Calculated properties

## As3CuGe2 in Cc, #9
HISS results
conventional cell volume (Z = 4): 519.4 Å³

## C12H10Cu3I3N6 in P-1, #2
r²SCAN+rVV10 results
unit cell volume: 879.2 Å³
number of formula units Z: 2

## hafnium tin nitride Hf4SnN3 in P63/mmc, #194
DFT (r2SCAN) results
conventional cell volume (16 atoms): 225.3 Å³

## cesium cadmium germanide Cs2CdGe4 in Fddd, #70
DFT (r2SCAN) results
unit cell volume: 2152 Å³
number of atoms in the cell: 56